Within r²SCAN+rVV10, HgCsSbCl6 [P312, trigonal] is found to have a dNN(Sb–Cl) of 2.67 Å, a dNN(Hg–Cl) of 2.68 Å and a dNN(Cs–Cl) of 3.43 Å. Within DFT (r2SCAN), K4NpPu3O12 [C2/m] is found to have a dNN(Np–O) of 2.06 Å, a dNN(Pu–O) of 2.07 Å and a dNN(K–O) of 2.92 Å. AmMnS3 [Pnma, orthorhombic] was studied in DFT (r2SCAN), where its dNN(Mn–S) equals 2.35 Å and its dNN(Am–S) equals 2.93 Å. IrAsSe [P213, cubic] was studied in DFT (r2SCAN), where its dNN(As–Se) equals 2.44 Å and its dNN(Ir–As) equals 2.46 Å. Within r²SCAN+rVV10, AgAsBr4 [C2/c] is found to have a dNN(As–Br) of 2.42 Å and a dNN(Ag–Br) of 2.80 Å. InRb2Cs3I6 [C2/m, monoclinic] was studied in r²SCAN+rVV10, where its dNN(In–I) equals 3.54 Å, its dNN(Rb–I) equals 3.64 Å and its dNN(Cs–I) equals 3.79 Å. MnCuLiCl6 [P42nm, tetragonal] was studied in r²SCAN+U, where its dNN(Cu–Cl) equals 2.27 Å, its dNN(Mn–Cl) equals 2.27 Å and its dNN(Li–Cl) equals 2.40 Å. C14H14B2N2O12Pt [P-1, triclinic] was studied in r²SCAN+rVV10, where its dNN(H–O) equals 0.97 Å, its dNN(N–H) equals 1.04 Å, its dNN(H–C) equals 1.08 Å, its dNN(C–O) equals 1.23 Å, its dNN(B–O) equals 1.35 Å and its dNN(C–C) equals 1.38 Å.